DFT-r2SCAN predicts that La4SbTe2S [P2/m] has a unit-cell volume of 258.8 Å³ and a number of atoms in the cell of 8.

DFT-r2SCAN predicts that Ti3NiRhIrGa3 [P-6] has a cell volume V (Z = 1) of 130.4 Å³ and a volume per atom of 14.49 Å³.

DFT-PBEsol predicts that LiPbSb [F-43m] has a unit cell volume of 367.4 Å³ and a number of atoms in the cell of 12.

DFT (LDA) predicts that CaLa2SnN [P4/mmm] has a conventional cell volume (5 atoms) of 120.5 Å³.

DFT-PBEsol gives V5MnFe4 [P4/mmm] a unit cell volume of 114.2 Å³ and a number of formula units Z of 1.

DFT-r2SCAN predicts that K2Be5H12 [C2] has a conventional cell volume of 401.3 Å³, a number of atoms in the cell of 38 and a volume per atom of 10.56 Å³.

OFR2 predicts that YRuSi [P4/nmm] has a conventional cell volume of 113.2 Å³ and a number of atoms in the cell of 6.

vdW-DF-cx gives LaAuSb2 [P4/nmm] a unit cell volume (Z = 2) of 203.7 Å³.

r²SCAN+rVV10 gives CsNa2Sb [Fm-3m] a volume of the conventional unit cell (16 atoms) of 512.5 Å³ and a volume per atom of 32.03 Å³.

DFT-r2SCAN predicts that Ti5Pb [Cmmm] has a unit cell volume (Z = 2) of 218.8 Å³.

SevenNet-l3i5 (machine-learned potential) predicts that Rh8Cu [I4/mmm] has a volume of the conventional unit cell (18 atoms) of 252.4 Å³ and a volume per atom of 14.02 Å³.

DFT-r2SCAN gives Gd3YO6 [R-3] a conventional cell volume (hexagonal axes) of 934.8 Å³, a number of formula units Z of 6 and a volume per atom of 15.58 Å³.